formula & space group & method & nearest neighbours (Ag–Ag) [Å] & nearest neighbours (Ca–Ag) [Å] & nearest neighbours (Ba–Ag) [Å] \\
\hline
Ba2CaAg2 & P4/mbm & r2SCAN meta-GGA & 3.01 & 3.49 & 3.52 \\